Calculated properties

r2SCAN meta-GGA run on Y5Ga6 (space group Cmmm) finished: average atomic basin volume of yttrium from Bader analysis = 17.9 Å^3, average atomic basin volume of gallium from Bader analysis = 27.5 Å^3